- Sn3Ca5H (space group I4/mcm, No. 140): r2SCAN electronic density of states N(EF) with SO coupling 0.66 per eV per atom
- zinc-blende GaP, n-type carriers: HSE06 + spin-orbit coupling Seebeck coefficient α for a doping density of 1e+18/cm³ at 300 K -526 μV K⁻¹, Seebeck coefficient α for a doping density of 1e+19/cm³ at 300 K -329 μV K⁻¹, Seebeck coefficient α for a doping density of 1e+20/cm³ at 300 K -145 μV K⁻¹, Seebeck coefficient α for a doping density of 1e+21/cm³ at 300 K -48 μV K⁻¹
- D019 InTi3, (30-31) facet: r2SCAN+rVV10 surface energy 1.96 J/m²
- orthorhombic Ba2SiO4 (space group Pnma), holes: HSE06 + spin-orbit coupling Seebeck coefficient α for a doping density of 1e+18/cm³ at 300 K 758 μV K⁻¹, Seebeck coefficient α for a doping density of 1e+19/cm³ at 300 K 559 μV K⁻¹, Seebeck coefficient α for a doping density of 1e+20/cm³ at 300 K 361 μV K⁻¹, Seebeck coefficient α for a doping density of 1e+21/cm³ at 300 K 161 μV K⁻¹
- SrBi2Ta2O9 (100)/AlGaAs2 (001) [zincblende (100)] interface: r2SCAN+rVV10 work of separation per unit area 1.25 J/m², shortest interfacial contact distance 1.93 Å, interface dipole potential 0.617 eV
- GaLiPo2 (space group I-42d, No. 122): r2SCAN+rVV10 shifted to the HSE06 gap index of refraction at 589 nm for light polarized perpendicular to the c-axis 3.68, real part of the refractive index for E ∥ c at 589 nm 3.88
- AgAlSe2 (space group P-4m2): r2SCAN+rVV10 root-mean-square displacement of silver along the c axis at 298 K 0.152 Å, rms displacement of Ag perpendicular to c at 298 K 0.216 Å, root-mean-square displacement of aluminum along the c axis at 298 K 0.126 Å, rms displacement of Al perpendicular to c at 298 K 0.118 Å, root-mean-square displacement of selenium along the c axis at 298 K 0.127 Å, rms displacement of Se perpendicular to c at 298 K 0.134 Å
- MgCu2 (100)/SiO2 (001) (I-42d) interface: r2SCAN+rVV10 shortest interfacial contact distance 1.96 Å, interface dipole potential -2.12 eV
- GdSnO (space group P4/nmm): PBEsol unit-cell parameter a 3.934 Å, c-axis length 7.847 Å, ρ 7.983 g cm⁻³, avg. NN distance rNN 2.520 Å
- zinc-blende SiGe, As_Si–As_Si, an ordered alloy: HSE06 (remark: As_Si–As_Si(+2) can rearrange into a lower defect; As_Si–As_Si can rearrange into a lower defect; shallow levels aren't counted) upper limit of the stable charge-state range 2 e
- BiBO3 (space group P21/c, No. 14), n-type carriers: r2SCAN + spin-orbit coupling Seebeck coefficient α for a doping density of 1e+18/cm³ at 600 K -795 μV K⁻¹, Seebeck coefficient α for a doping density of 1e+19/cm³ at 600 K -596 μV K⁻¹, Seebeck coefficient α for a doping density of 1e+20/cm³ at 600 K -398 μV K⁻¹, Seebeck coefficient α for a doping density of 1e+21/cm³ at 600 K -201 μV K⁻¹
- SrSiN2 (space group P21/c, No. 14): r2SCAN rms displacement of N along the a axis at 298 K 0.095 Å, RMS atomic displacement (N, b axis, 298 K) 0.091 Å, root-mean-square displacement of nitrogen along the c axis at 298 K 0.088 Å
- CuScTe2 (space group C2/m), holes: HSE06 + spin-orbit coupling highest power factor normalised by the relaxation time at 300 K with a Seebeck coefficient of magnitude no less than 100 microvolts per K 3.8 ×10¹⁰ W/(m K² s)
- Sn4Ge4SeSTe6 (space group Pm, No. 6), +2% biaxial strain in the (001) plane: r2SCAN elastic strain energy 0.512 meV atom⁻¹, average of the two in-plane principal stresses (tension taken as positive) -0.383 GPa
- NiSrF6 (space group R-3, No. 148): PBEsol lowest ω_opt(Γ) (< 0 if imaginary) 98.69 1/cm, average high-frequency dielectric constant 3.033, n_avg (long-wavelength limit, mean over directions) 1.742
- Cr2Y2C3 (space group C2/m, No. 12): r2SCAN N(EF) 0.41 per eV per atom
- P42/mnm TaO2(100) on Pnma GeSe(100): r2SCAN+rVV10 shortest interfacial contact distance 2.69 Å, interface dipole potential 0.442 eV
- Y5In2Ge2 (space group Cmce): r2SCAN Ge NQCC (absolute value) 23.3 MHz, highest zero-field quadrupole resonance frequency of the Ge nuclei 3.86 MHz
- walstromite (Ca2BaSi3O9), H_i: r2SCAN with HSE06 band edges (1+/1-) defect level above the top of the valence band 4.18 eV, (1+/1-) defect level below the bottom of the conduction band 2.33 eV
- D019 YAl3 (space group P63/mmc), neutral Al vacancy, Al-rich: r2SCAN defect formation energy without geometry optimisation 1.76 eV
- MoNSeO7 (space group P1, No. 1): r2SCAN+rVV10 heat of formation -1.06 eV/atom
- Mg6Rh2Pt (space group P-3m1), -1% biaxial strain in the (0001) plane: SCAN calculated energy band gap 0.00 eV
- Pt4Mg7Sr3 (space group C2/m, No. 12): r2SCAN worst-axis ρ0λ 26.0 ×10⁻¹⁶ Ω m²
- Ga2Zn5Sr5 (space group C2/m, No. 12): r2SCAN bulk modulus 28 GPa